Boltzmann equation in r²SCAN gives kesterite SnBeCu2Se4 a ratio of coherence conductivity κc to total lattice thermal conductivity κL at 300 K (BTE with the r2SCAN functional) of 1.67 %, a lattice thermal conductivity anisotropy ratio κ_max/κ_min at 300 K (BTE, r2SCAN) of 1.03, a lowest directional κL at 300 K (r2SCAN, phonon BTE) of 6.20 W/mK, a mean relative phonon linewidth at 300 K (BTE, r2SCAN) of 1.90 % and an average lattice thermal conductivity at 300 K (r2SCAN) of 6.26 W/mK.

Boltzmann equation in r²SCAN predicts that LuSnSbO6 [P312] has a ratio of coherence conductivity κc to total lattice thermal conductivity κL at 300 K (BTE with the r2SCAN functional) of 1.16 %, a lattice thermal conductivity anisotropy ratio κ_max/κ_min at 300 K (BTE, r2SCAN) of 1.19, a lowest directional κL at 300 K (r2SCAN, phonon BTE) of 12.85 W/mK, a mean relative phonon linewidth at 300 K (BTE, r2SCAN) of 0.85 % and an average lattice thermal conductivity at 300 K (r2SCAN) of 14.51 W/mK.

Boltzmann equation in r²SCAN+rVV10 gives YNdI3 [#12] a ratio of coherence conductivity κc to total lattice thermal conductivity κL at 300 K (BTE with the r2SCAN functional) of 3.86 %, a lattice thermal conductivity anisotropy ratio κ_max/κ_min at 300 K (BTE, r2SCAN) of 5.94, a lowest directional κL at 300 K (r2SCAN, phonon BTE) of 0.54 W/mK, a mean relative phonon linewidth at 300 K (BTE, r2SCAN) of 1.58 % and a mean phonon thermal conductivity κph at 300 K calculated using r2SCAN with van der Waals corrections of 1.86 W/mK.

Boltzmann equation in r²SCAN gives Al2Ca4Si2O11 [#5] a ratio of coherence conductivity κc to total lattice thermal conductivity κL at 300 K (BTE with the r2SCAN functional) of 25.80 %, a lattice thermal conductivity anisotropy ratio κ_max/κ_min at 300 K (BTE, r2SCAN) of 1.19, a lowest directional κL at 300 K (r2SCAN, phonon BTE) of 3.21 W/mK, a mean relative phonon linewidth at 300 K (BTE, r2SCAN) of 2.89 % and an average lattice thermal conductivity at 300 K (r2SCAN) of 3.5 W/mK.

Boltzmann equation in r²SCAN predicts that Co2ZnO4 [#10] has a ratio of coherence conductivity κc to total lattice thermal conductivity κL at 300 K (BTE with the r2SCAN functional) of 3.03 %, a lattice thermal conductivity anisotropy ratio κ_max/κ_min at 300 K (BTE, r2SCAN) of 4.12, a lowest directional κL at 300 K (r2SCAN, phonon BTE) of 4.14 W/mK, a mean relative phonon linewidth at 300 K (BTE, r2SCAN) of 1.93 % and a mean κ_lat at T = 300 K obtained by solving the phonon Boltzmann equation with r2SCAN force constants of 11.27 W/mK.

Boltzmann equation in r²SCAN gives Sn2As5 [#2] a ratio of coherence conductivity κc to total lattice thermal conductivity κL at 300 K (BTE with the r2SCAN functional) of 4.14 % and a mode-averaged phonon linewidth normalized by frequency at 300 K with the r2SCAN meta-GGA of 1.3 %.

Boltzmann equation in r²SCAN predicts that monoclinic WCdSr2O6 has a ratio of coherence conductivity κc to total lattice thermal conductivity κL at 300 K (BTE with the r2SCAN functional) of 17.56 %, a lattice thermal conductivity anisotropy ratio κ_max/κ_min at 300 K (BTE, r2SCAN) of 1.17, a lattice thermal conductivity along the least conductive direction at 300 K (r2SCAN) of 2.52 W/mK, a mean relative phonon linewidth at 300 K (BTE, r2SCAN) of 3.80 % and a mean κ_lat at T = 300 K obtained by solving the phonon Boltzmann equation with r2SCAN force constants of 2.70 W/mK.

Boltzmann equation in r²SCAN predicts that La2GeP [#63] has a ratio of coherence conductivity κc to total lattice thermal conductivity κL at 300 K (BTE with the r2SCAN functional) of 2.03 % and a mean relative phonon linewidth at 300 K (BTE, r2SCAN) of 1.88 %.

Boltzmann equation in r²SCAN+rVV10 predicts that chalcopyrite MgSiAs2 has a ratio of coherence conductivity κc to total lattice thermal conductivity κL at 300 K (BTE with the r2SCAN functional) of 0.65 %, a lattice thermal conductivity anisotropy ratio κ_max/κ_min at 300 K (BTE, r2SCAN) of 1.00, a lowest directional κL at 300 K (r2SCAN, phonon BTE) of 19.75 W/mK, a mean relative phonon linewidth at 300 K (BTE, r2SCAN) of 0.55 % and a mean κ_lat at T = 300 K obtained by solving the phonon Boltzmann equation with r2SCAN force constants of 19.76 W/mK.

Boltzmann equation in r²SCAN gives ordered Ga0.5Al0.5As0.5P0.5 [#160] a ratio of coherence conductivity κc to total lattice thermal conductivity κL at 300 K (BTE with the r2SCAN functional) of 0.13 %, a lattice thermal conductivity anisotropy κ_max/κ_min at 300 K (r2SCAN) of 1.14, a lattice thermal conductivity along the least conductive direction at 300 K (r2SCAN) of 45.46 W/mK, a mode-averaged phonon linewidth normalized by frequency at 300 K with the r2SCAN meta-GGA of 0.5 % and a mean κ_lat at T = 300 K obtained by solving the phonon Boltzmann equation with r2SCAN force constants of 49.66 W/mK.